Simulation summary

Formula; Space group; System; Functional; Remark; Result
Cl6 Cs2 Ge1 Pb1; Fm-3m; -; r²SCAN shifted to the HSE06 gap + SOC; -; "long-wavelength refractive index 2.16; ε_inf 4.68; real refractive index (589 nm) 2.39; direct-transition absorption onset at α = 1 × 10⁴ cm⁻¹ 1.30 eV; calculated offset of the absorption onset above the band gap 0.14 eV; direct-transition absorption onset at α = 10 × 10⁴ cm⁻¹ 2.61 eV"
Cr2 O8 Zr1; P-3m1; -; r²SCAN+rVV10 shifted to the HSE06 gap; -; "index of refraction at 589 nm for light polarized perpendicular to the c-axis 2.37; refractive index along the c axis at 589 nm 2.39"
Cd1 N2 Si1; I-42d; +1.2% biaxial strain parallel to (001); DFT-HSE06; -; frequency of the lowest Γ-point optical mode (negative values denote imaginary frequencies) 127.1 cm-1
Lu2Sn2O7; C2/m; -; r²SCAN+D3(BJ)-ATM; -; ΔHf -2.68 eV per atom
ordered Nb3In0.5Ga0.5; Pm-3; -; DFT-PBEsol; -; calculated band gap 0.00 eV
Al2 Co1 Fe1; P4/mmm; -; DFT-r2SCAN; -; "elastic constant C11 300 GPa; elastic constant C12 22.1 GPa; elastic constant C13 73.3 GPa; elastic constant C33 205 GPa; elastic constant C44 140 GPa; elastic constant C66 71.0 GPa"
CuAuIn2S4; Fmm2; Mg on Cu's site, in the growth that favours it most; r²SCAN with HSE06 band edges; -; "formation energy at the VBM for charge state +1 -0.47 eV; formation energy at the VBM for charge state 0 1.26 eV"
Ge1 Ni2 Pt8; C2/m; -; DFT-r2SCAN; -; "Bader partial charge averaged over Ni sites 0.54 e; Bader partial charge averaged over Pt sites -0.23 e; Bader partial charge averaged over Ge sites 0.80 e"
Ca2 Mg1 O6 W1; P21/c; -; DFT-r2SCAN; -; net spin moment 0.00 μ_B/atom
Li2 Mo3 Ni2 O12; C2/c; -; r²SCAN+U; -; energy by which the lowest altermagnetic ordering is favored over its best non-AM competitor -0.7 meV per magnetic atom
Al2 S4 Sr1; Fddd; silicon substitutional on aluminum (Si_Al), site multiplicity 32, Wyckoff letter h, frac. coords 0.12 0.26 0.75; DD-RSH-CAM; further charges may be stable; "(+1/-1) CTL above the VBM 4.12 eV; (+1/-1) CTL below the CBM 1.60 eV; (-1/-3) CTL above the VBM 5.32 eV; (-1/-3) CTL below the CBM 0.40 eV"
Al1 Ga2 Rh4 Y1; R-3m; neutral vacancy on the rhodium sublattice (V_Rh) (14-fold site), supercell size: 32 atoms; PBEsol+DMFT; -; "largest local d moment surviving at long times in the paramagnet 0.051 μB; highest instantaneous on-site magnetic moment of the d electrons 1.168 μB"
Ca4 Pt1; Pm-3m; -; DFT-r2SCAN; -; frequency of the lowest Γ-point optical mode (negative values denote imaginary frequencies) 57.84 cm-1
ordered Cd0.5Zn0.5GeP2; I-4; -; HSE06 + SOC; -; "intrinsic a-axis conductivity per unit relaxation time (σa/τ) at T = 900 K 9.5e-05 ×10¹⁸ per Ω m s; undoped electrical conductivity over relaxation time along the c axis at 900 K 8.9e-05 ×10¹⁸ per Ω m s"
HfVW; Imma; -; DFT-r2SCAN; -; "elastic constant C11 311 GPa; elastic constant C12 145 GPa; elastic constant C13 166 GPa; elastic constant C22 253 GPa; elastic constant C23 159 GPa; elastic constant C33 257 GPa"
C1 S2 Tm3; Immm; -; DFT-r2SCAN; -; atomic volume 18.6 Å^3/atom
Ca1 Cu2 Te2; R-3m; -; optB86b-vdW; -; ΔHf -0.61 eV per atom
Ag1 Ir1 O3; Fd-3m; -; DFT-r2SCAN; -; ΔHf -0.61 eV per atom
NbRhPd2; I4/mmm; -; DFT-r2SCAN; -; "ratio of absorption cross-section to particle volume for a small sphere suspended in water at wavelengths of 400 to 700 nm 6.3 μm²/μm³; ratio of absorption cross-section to particle volume for a small sphere suspended in water at wavelengths of 700 to 1350 nm 2.9 μm²/μm³"
ordered SrSe0.5S0.5; R-3m; -; r²SCAN+rVV10; -; "energy above hull (E_hull) 6 meV/atom; cohesive energy 4.85 eV per atom; theoretical density 4.13 g/cm³"
HfTa2Ru3; Cmmm; -; DFT-r2SCAN; -; "DOS at the Fermi level (SOC included) 0.81 per eV per atom; atomization energy per atom with SOC 7.07 eV per atom"
Ga1 O6 Sc2 Ti1; P1; -; r²SCAN+U; the magnetic order is undecided; net spin moment 0.03 μ_B/atom
Immm K2PtS2(001) on Pnma GeS(001); -; -; r²SCAN+rVV10; -; "ideal work of separation 0.56 J/m^2; shortest nearest-neighbor distance across the interface 2.58 Å; interface dipole (ID) -2.37 eV"
Ca1 Te4 Y2; Imma; at 600 kelvin; r²SCAN+rVV10; -; "lattice heat conductivity 1.8 W/mK; monoisotopic lattice thermal conductivity 1.8 W/mK; κL at 100 nm grain size 1.3 W/mK; lattice heat diffusivity 1.5 mm²/s; CV per unit volume 1.21 MJ/(m³ K); mode-heat-capacity-weighted average anharmonic linewidth as a percentage of frequency 2.8"
Ca1 Y5 Zn4; P4/mmm; -; DFT-r2SCAN; -; "electron occupation of the 4d subshell per yttrium atom 2.4; occupied Y 4d band centre relative to EF -1.51 eV; electron occupation of the 3d subshell per zinc atom 9.9; occupied Zn 3d band centre relative to EF -7.17 eV"
Al1 Ti1 V2; P4/mmm; -; DFT-r2SCAN; The state that began with all its spins parallel has moments of quite other sizes, and lies 62 meV per spin above this order in r2SCAN, which is far less than in the model. So its spins don't follow the model, and none of these values can be relied on; "antiferromagnetic transition temperature 585 K; T_MFA 839 K; Weiss constant θ -926 K; magnon bandwidth 405 meV; maximum magnon velocity v_max 110 km/s"
Ge1 Hf1 S2; R-3m; -; DFT-PBEsol; -; ΔHf -0.96 eV per atom
Cu1 Hf1 S4 Sc1; Imma; p-type transport; r²SCAN + SOC; The undoped crystal's own electrons and holes change the coefficient by 10 μV/K or more up to 10¹⁸ per cm³ at 300 K, up to 10¹⁹ at 600 K and up to 10²⁰ at 900 K, and the second set's often at heavier doping and lower temperature too. Those values, of which some even have their sign reversed, hang on the gap, and on giving electrons and holes the same relaxation time. r2SCAN usually makes a gap too narrow. HSE06 gives these bands a gap of 0.89 eV; "Seebeck coefficient at 300 K and a carrier concentration of 1e+18 cm⁻³ 397 uV/K; Seebeck coefficient at 300 K and a carrier concentration of 1e+19 cm⁻³ 319 uV/K; Seebeck coefficient at 300 K and a carrier concentration of 1e+20 cm⁻³ 163 uV/K; Seebeck coefficient at 300 K and a carrier concentration of 1e+21 cm⁻³ 51 uV/K"
takedaite (Ca3(BO3)2); -; germanium substitutional on boron (Ge_B); r²SCAN with HSE06 band edges; further charges may be stable; "unpaired electron count at charge +1 0.00; unpaired electron count at charge 0 1; unpaired electron count at charge -1 0.00"
Ti5Si3/CdTe(001) Schottky contact; -; -; r²SCAN with HSE06 band edges; "this method failed a lab check: a barrier's change between two contacts on one III–V crystal; this method failed a lab check: a barrier's change between two nitrides or other such compounds on Si or Ge"; "electron injection barrier 0.17 eV; hole injection barrier 1.08 eV"
Al1 B6 O18 Sr6 Y1; R-3; -; DFT-r2SCAN; -; "principal EFG component Vzz at the Al site 0.015 ×10²¹ V/m²; EFG asymmetry (Al) 0.00; Al quadrupolar coupling magnitude 0.053 MHz; position of the highest-frequency peak in the aluminum NQR spectrum 0.016 MHz; principal EFG component Vzz at the B site 2.67 ×10²¹ V/m²; EFG asymmetry (B) 0.19"
ordered Cu2GeSe1.5S1.5; Pm; -; SCAN; doubtful: it includes the strain energy of another functional's geometry; energy relative to the Pmm2 ordering with 56% unlike pairs 122.9 meV/atom